{"formula": "monoclinic HfO2", "sg": "P21/c", "case": "Al on Hf's site next to Sr on Hf's site", "xc": "r2SCAN meta-GGA", "binding energy of the complex (positive if bound) for Al_Hf⁻¹ + Sr_Hf⁻² → (Al_Hf-Sr_Hf)⁻³ [eV]": 0.21}